Simulation summary

TiPd4Al3 intermetallic (R-3m), (11-20) slab, 6.5 Å thick film
functional: r2SCAN
work function Φ: 4.60 eV

Ti2BS (P63/mmc), (10-10) surface
functional: PBEsol
work function Φ: 4.35 eV

magnesium silver phosphide MgAgP (F-43m), (110) slab, 6.4 Å thick film
functional: PBEsol
remark: doubtful
work function Φ: 4.19 eV

Mg4YAg (Pmma), (001) surface, 22.9 Å film
functional: PBEsol
work function Φ: 3.43 eV

hafnium cobalt silicide HfCoSi (Pnma), (001) slab, 10.5 Å thick film
functional: r²SCAN+rVV10+SOC
work function Φ: 3.72 eV

indium chromium oxide InCrO2 (R-3m), (11-20) slab, 6.0 Å thick film
functional: LDA
work function Φ: 4.19 eV

BaAg4Cd intermetallic (Cmmm), (201) slab
functional: PBEsol
work function Φ: 3.27 eV

RuCuO4, (010) film, about 9 Å thick ({100} on the underlying tetragonal axes)
functional: PBEsol
work function Φ: 6.29 eV

zirconium iron nitride Zr3FeN (Cmcm), (110) slab, 9.3 Å thick film
functional: HSE06
work function Φ: 3.00 eV

Au5Zn2Ga2 intermetallic, (001)-cut slab, slab thickness of about 10 Å, indexed in the ordered cell, Au atoms nearest the surface replaced with Ag
functional: HSE06
work function Φ: 4.10 eV

LiCa3Ni intermetallic (P21/m), (101) slab, NSP calculation
functional: r2SCAN
work function Φ: 2.86 eV

CoRh4Ga3 (Pmmm), (011) surface, ending in RhGa over RhGa and RhGa
functional: r2SCAN
work function Φ: 4.23 eV

Ta5VRe4 intermetallic (P4/mmm), (112) slab
functional: r2SCAN
work function Φ: 4.07 eV

yttrium gallium silicide Y2GaSi2 (Immm), (100) slab, 6.0 Å thick film
functional: PBEsol
work function Φ: 3.54 eV

SrCuSn2 (Cmcm), (001) surface, ending in SrCuSn2 over SrCuSn2
functional: r2SCAN
work function Φ: 3.94 eV

Er5Au2Bi intermetallic (I4/mcm), (101) slab, top layer a half layer of Er, then Er and Au
functional: r2SCAN
work function Φ: 2.95 eV